First-principles data

DFT-r2SCAN gives diffusion of interstitial As in rhombohedral LiTaO$_3$ (q=+5) (remark: The lowest form's or the saddle's largest moves, in the smaller cell and then in HSE06, add up to over 0.8 Å, so HSE06's value is less sure) a 3D migration barrier of 3.16 eV.
r²SCAN with HSE06 band edges predicts that a Cl$_\text{O}$ center in InGa$_3$O$_6$ (space group P-1) (Wyck. 2i, x/a = 0.24, y/b = 0.32, z/c = 0.4) (remark: further charges may be stable) has a trap level E$_t$ − E$_v$ (+/0) of 3.73 eV and a trap depth E$_c$ − E$_t$ (+/0) of 0.03 eV.
r²SCAN+rVV10 predicts that Tl$_4$Ce$_3$S$_8$ (space group R-3m) has a formation energy from the elements of -1.3 eV atom⁻¹.
PET-OMAD-S (machine-learned potential) gives SrMgAg$_2$Ga$_2$ (space group P-3m1) a Voigt–Reuss–Hill shear modulus of 28.78 GPa, a Hill Young's modulus E$_H$ of 73.20 GPa, an elastic constant C$_{11}$ of 117.2 GPa, an elastic constant C$_{12}$ of 48.63 GPa, an elastic constant C$_{13}$ of 24.58 GPa and an elastic constant C$_{33}$ of 73.01 GPa.
DFT-HSE06 predicts that Cd2MnS3 (space group P63mc) (remark: not the ground state; without LO-TO splitting) has a highest optical phonon frequency at Γ of 324 cm⁻¹.
r²SCANh gives AcSBr (space group P4/nmm) (ε_[001] = -2.4%, uniaxial) an average volume per atom of 32 Å^3/atom.
r²SCAN with HSE06 band edges gives a V$_\text{Al}$ center in BaAlNbO$_5$ (space group C2/c) (growth conditions giving the lowest defect formation energy) a defect formation energy at mid-gap of 1.98 eV.
DFT-HSE06 gives VMo$_2$ (space group P-3m1) a N(E) within ~0.4 eV of E$_F$ of 0.473 states/eV per atom.
DFT-PBEsol predicts that Zn2AsN3 (space group Cmc21) has a mean clamped-ion dielectric constant of 6.409 and an orientationally averaged refractive index in the long-wavelength limit of 2.531.
HSE06 + SOC gives conduction-band electrons in brucite (Mg(OH)$_2$) a thermoelectric power (TEP) at 300 K with doping of 1e+18 per cubic centimetre of -391 uV/K, a thermoelectric power (TEP) at 300 K with doping of 1e+19 per cubic centimetre of -201 uV/K and a thermoelectric power (TEP) at 300 K with doping of 1e+20 per cubic centimetre of -62 uV/K.
DFT-r2SCAN predicts that LaAg$_6$Si$_2$ (space group P4/mmm) has a real part of the dielectric function at 633 nm of -4.1 and an imaginary relative permittivity (2nk) at 633 nm of 14.
r²SCAN+rVV10 with HSE06 band edges predicts that rhombohedral CuAlO$_2$ (01-12) contacted by rhombohedral NiS (11-20) (remark: this method failed a lab check: a barrier's change between two metals on one substrate) has an electron injection barrier of 2.35 eV and a hole injection barrier of 1.15 eV.
r²SCAN+U shifted to the HSE06 gap gives ZnCoP$_2$O$_7$ (space group P-1) an E$_{onset}$ (direct absorption, α = 1/μm) of 5.47 eV, a computed absorption onset relative to the band gap of 0.58 eV, an E$_{onset}$ (direct absorption, α = 10/μm) of 7.05 eV, an α at 589 nm (direct transitions only) of 0.00 per μm and a maximum theoretical PV efficiency for a 0.5-micrometer-thick absorber (direct absorption only) of 0.0 %.
DFT-r2SCAN gives Y$_2$NS (space group R3m) a product of resistivity and electron mean free path along the least favourable axis of 59.2 ×10⁻¹⁶ Ω m² and a current spin polarisation P of -10 %.
DFT-r2SCAN predicts that a (010) slab of BiInO$_3$ (space group Pnma) has a surface energy γ of 0.9 J m⁻².
r²SCAN+rVV10 predicts that the (010) surface of CdBeTe2 (space group Pna21) has a surface IP of 5.5 eV.
r²SCAN+rVV10 gives LiY$_4$BiS$_8$ (space group R3m) a distance to the convex hull of 69 meV atom⁻¹, a cohesive energy (E$_{coh}$) of 5.22 eV atom⁻¹, a calculated density of 3.79 g/cm³ and an E$_{form}$ (SOC) of -1.897 eV atom⁻¹.
DFT-PBEsol predicts that Ir$_3$In (space group I4/mmm) has an average volume per atom of 15 Å^3/atom.
DFT-r2SCAN predicts that YbMgSi (space group Pnma) has an average volume per atom of 22 Å^3/atom.
DFT-HSE06 gives an O$_\text{i}$ center in melt-quenched amorphous O-Si (33.3 at.% Si, balance O) (avg. over sites) (remark: this method missed its lab check; a learned potential made the glass; HSE06 spreads holes too much in silica; often inside a band) a vertical transition level (0 → +1) relative to the valence band maximum of -0.30 eV, an E$_C$ − E$_t$, vertical transition 0 → +1 of 7.79 eV, a vertical transition level (-1 → -2) relative to the valence band maximum of 7.62 eV and an E$_C$ − E$_t$, vertical transition -1 → -2 of -0.12 eV.
r²SCAN with HSE06 band edges predicts that an O$_\text{F}$ center in NaAgZnF$_4$ (space group Imma) (8h site at (0, 0.05, 0.24)) (remark: further charges may be stable) has a zero-phonon energy for hole capture at a centre of charge -1 of 1.92 eV, an E$_{rel}$ (h⁺ capture at q = -1) of 0.70 eV, a classical nonradiative hole-trapping barrier (defect charge -1 before capture) of 0.52 eV and an emission peak energy for radiative hole capture in charge state -1 of 1.21 eV.
r²SCAN+rVV10 gives a tetragonal In (110)/monoclinic HgCdO$_2$ (100) stack a shortest nearest-neighbor distance across the interface of 2.20 Å and an interface dipole Δ of -0.404 eV.
r²SCAN+rVV10 predicts that Rb$_2$LiDyBr$_6$ (space group Fm-3m) (remark: 4f levels left out) has a distance to the convex hull of 11 meV atom⁻¹ and a calculated density of 4.27 g/cm³.
DFT-PBEsol predicts that Zr$_3$PtPd$_2$Al$_3$ (space group P-62m) has a N(E) within ~0.2 eV of E$_F$ of 0.670 states/eV per atom, a Voigt–Reuss–Hill shear modulus of 40.48 GPa, a Hill Young's modulus E$_H$ of 111.5 GPa, an elastic constant C$_{11}$ of 212.3 GPa, an elastic constant C$_{12}$ of 89.46 GPa and an elastic constant C$_{13}$ of 150.3 GPa.
r²SCAN+rVV10 with HSE06 band edges gives rhombohedral RbErS$_2$ (10-14) contacted by rhombohedral NiS (11-20) (remark: this method failed a lab check: a barrier's change between two metals on one substrate; 4f levels left out) an electron injection barrier of 2.35 eV and a hole injection barrier of 0.813 eV.
r²SCAN+rVV10 predicts that bilayer MgAl$_2$Te$_4$ (remark: this method failed a lab check: work of separation) has a work of separation W$_{sep}$ of 0.227 J m⁻².
DFT-r2SCAN predicts that the (001) surface of BaPd4Ge4 (space group I4/m) (7.2 Å film) has a computed band gap of 0.0 eV.
r²SCAN+rVV10 gives Ir(001) on HfSiO4(101) (zircon structure) an interfacial separation of 2.09 Å.
SOGGA11 gives YHfTaO$_6$ (space group P-31c) an average volume per atom of 14 Å^3/atom.
DFT-PBEsol predicts that GeC (space group P3m1) has an average volume per atom of 12 Å^3/atom.
DFT-r2SCAN gives Y$_3$Rh$_2$Ge$_3$ (space group Cmcm) an ε$_2$^inter(0.5 eV) of 41, an ε$_2$^inter(0.75 eV) of 32, an ε$_2$^inter(1 eV) of 24, an ε$_2$^inter(1.25 eV) of 23, an ε$_2$^inter(1.5 eV) of 20 and an ε$_2$^inter(2 eV) of 14.
TASK predicts that La$_2$PbTiO$_6$ (space group R3) (remark: doubtful) has a directionally averaged hole effective mass (harmonic mean) of 1.702 m0.